Cu₃Se₃TeV [#160] by OFR2 → cell volume V (hexagonal axes, Z = 3) 527.2 Å³
Cs₂Pt₃Se₄ [#69] by HSEsol → unit cell volume 1039 Å³, number of atoms in the cell 36
ZrTiNb14 [Cmmm] by DFT (r2SCAN) → volume of the unit cell 583.4 Å³, number of formula units Z 2
VO(PO4) [Imm2] by DFT (r2SCAN) → volume of the conventional unit cell 491.0 Å³, number of formula units Z 6, volume per atom 11.69 Å³